{"compound": "Ag2SnTe3", "space_group": "Cc", "method": "r²SCAN+rVV10", "net magnetic moment [μB per formula unit]": 0.00}
{"compound": "Ta2Mo2O11", "space_group": "R-3m", "method": "r²SCAN+U", "net moment per formula unit [μB]": 0.00}
{"compound": "Rb4NaNp3Se8", "space_group": "R-3m", "method": "r²SCAN+rVV10", "total spin moment per formula unit [μB]": 10.00}
{"compound": "CsNaCoO2", "space_group": "Cccm", "method": "r2SCAN", "net magnetic moment [μB/formula unit]": 0.00}
{"compound": "cadmium metaarsenate (CdAs2O6)", "space_group": "P321", "method": "r²SCAN+rVV10", "total magnetic moment [μB per formula unit]": 0.00}
{"compound": "PtVTe3S", "space_group": "P3m1", "method": "v2-sregTM", "remark": "another spin order may be lower", "total spin moment per formula unit [μB]": 1.56}
{"compound": "BiF5", "space_group": "Immm", "method": "r²SCAN+D4", "total spin moment [μB per formula unit]": 0.00}
{"compound": "Rb2MnBr4", "space_group": "I4/mmm", "method": "r²SCAN+rVV10", "remark": "not the ground state", "total magnetic moment per formula unit [μB]": 5.00}